{"formula": "BaCd", "sg": "Pm-3m", "xc": "r²SCAN", "unit cell volume (2 atoms) [Å³]": 76.14, "volume per atom [Å³]": 38.07}
{"formula": "Ni2CuMg5O8", "sg": "P4/mmm", "xc": "GGA-PBEsol", "remark": "doubtful", "unit cell volume [Å³]": 146.4, "number of atoms in the cell": 16}
{"formula": "ZnHgCdTe3", "sg": "Imm2", "xc": "GGA-PBEsol", "unit cell volume (12 atoms) [Å³]": 384.9, "volume per atom [Å³]": 32.07}
{"formula": "Fe2P-type Pd2Ge", "xc": "PET-MAD-S 1.6 (machine-learned potential)", "unit cell volume [Å³]": 135.4, "number of formula units Z": 3, "volume per atom [Å³]": 15.05}
{"formula": "Rb2InGaH4", "sg": "Amm2", "xc": "optB88-vdW", "unit cell volume [Å³]": 353.3, "number of formula units Z": 2}
{"formula": "InFeGd3", "sg": "Pm-3m", "xc": "r²SCAN", "remark": "doubtful", "unit cell volume [Å³]": 139.1, "number of formula units Z": 1}
{"formula": "NiNbSi4", "sg": "F222", "xc": "optB88-vdW", "unit cell volume (24 atoms) [Å³]": 342.4}
{"formula": "Rh3Ce", "sg": "Pm-3m", "xc": "LAK", "unit cell volume [Å³]": 69.56, "number of atoms in the cell": 4}
{"formula": "MoNb4C2N3", "sg": "P-6m2", "xc": "HSE", "unit cell volume (10 atoms) [Å³]": 106.7, "volume per atom [Å³]": 10.67}
{"formula": "LuRh3B", "sg": "Pm-3m", "xc": "SevenNet-l3i5 (machine-learned potential)", "unit cell volume [Å³]": 72.92, "number of formula units Z": 1, "volume per atom [Å³]": 14.58}
{"formula": "VS2Br2", "sg": "P-1", "xc": "r²SCAN+rVV10", "unit cell volume [Å³]": 233.1, "number of atoms in the cell": 10, "volume per atom [Å³]": 23.31}
{"formula": "MnAu7", "sg": "Fm-3m", "xc": "r²SCAN", "unit cell volume [Å³]": 555.8, "number of atoms in the cell": 32, "volume per atom [Å³]": 17.37}
{"formula": "Au4Pd3", "sg": "Immm", "xc": "MACE-MPA-0 (machine-learned potential)", "unit cell volume [Å³]": 236.3, "number of atoms in the cell": 14}
{"formula": "AgScSe2", "sg": "P212121", "xc": "MACE-MPA-0+D3(BJ) (machine-learned potential)", "unit cell volume (16 atoms) [Å³]": 341.5, "volume per atom [Å³]": 21.34}
{"formula": "TiHf2La4O12", "sg": "R-3", "xc": "r²SCAN", "unit cell volume (hexagonal axes, Z = 3) [Å³]": 747.3}
{"formula": "AgIrSc2", "sg": "Fm-3m", "xc": "PET-OMat-S (machine-learned potential)", "unit cell volume [Å³]": 292.5, "number of formula units Z": 4}